First-principles data

Formula & Symmetry & Theory & Result \\
\hline
RbPt₂Te₃ & R-3m & DFT (PBE) & volume of the unit cell (hexagonal axes) 1195 Å³; number of atoms in the cell 36; volume per atom 33.19 Å³ \\
Bi4Sb4S6Te3Se3 & Pm & SevenNet-0+D3(BJ) (machine-learned potential) & conventional cell volume 541.7 Å³; number of formula units Z 1 \\
SrMg₃In & Pmma & DFT (r2SCAN) & cell volume V (20 atoms) 552.8 Å³ \\
MgAlSe₂I & P2/m & DFT (PBEsol) & conventional cell volume 134.9 Å³; number of atoms in the cell 5 \\
Y3Zn2In & P4/mmm & r2SCAN+SOC & volume of the conventional unit cell 143.4 Å³; number of formula units Z 1 \\
Ca2MgBiAs & Cmc21 & DFT (PBEsol) & volume of the unit cell (20 atoms) 541.0 Å³ \\
ZrAuLi & I4mm & DFT (r2SCAN) & unit-cell volume (6 atoms) 106.6 Å³; volume per atom 17.77 Å³ \\
Nb₃B₂ & P4/mbm & DFT (PBEsol) & cell volume (10 atoms) 124.3 Å³ \\
Na₂PdBr₆ & R-3 & PET-OMat-S+D3(BJ) (machine-learned potential) & cell volume V (hexagonal axes, 27 atoms) 719.8 Å³ \\
wurtzite indium mononitride & P6₃mc & DFT (PBEsol) & conventional cell volume 61.90 Å³; number of formula units Z 2 \\
Cs4Rb2SbP & P-6m2 & PET-MAD-S 1.6 (machine-learned potential) & unit cell volume (8 atoms) 390.9 Å³ \\
ordered In₀.₅Ga₀.₅N & R-3m & optB88-vdW & volume of the unit cell (hexagonal axes, 12 atoms) 139.9 Å³; volume per atom 11.66 Å³ \\
HfSnSe₄ & R-3m & DFT (PBEsol) & conventional cell volume (hexagonal axes) 430.5 Å³; number of formula units Z 3 \\
Ge₂STe & Cm & DFT (PBEsol) & unit-cell volume 180.8 Å³; number of formula units Z 2 \\
AuInPd & F-43m & DFT (PBEsol) & unit-cell volume (12 atoms) 243.9 Å³ \\
PbSnO2 & P4mm & DFT-LDA & unit cell volume 69.70 Å³; number of formula units Z 1 \\
LuCI & P2₁/c & r2SCAN+rVV10 & cell volume V (12 atoms) 280.6 Å³ \\
TiNb & R-3m & PET-MAD-S 1.6 (machine-learned potential) & volume of the conventional unit cell (hexagonal axes, Z = 12) 423.9 Å³ \\
CoNi₆Al & P4/mmm & DFT (r2SCAN) & unit cell volume (Z = 1) 86.40 Å³; volume per atom 10.80 Å³ \\
MnCoO₄ & C2/m & r2SCAN+D3(BJ) & volume of the conventional unit cell (Z = 2) 123.1 Å³ \\
AcIrO₃ & Pnma & r2SCAN+rVV10 & unit-cell volume (20 atoms) 263.8 Å³ \\
Sc₄CAs₂ & I4/mmm & HSEsol & unit cell volume (14 atoms) 253.7 Å³ \\
TaNb₂VO₁₀ & Pm & vdW-DF-C09 & volume of the conventional unit cell (Z = 1) 188.0 Å³ \\
C₁₃H₁₄N₂ & P-1 & r2SCAN+rVV10 & unit-cell volume (Z = 2) 523.2 Å³; volume per atom 9.020 Å³ \\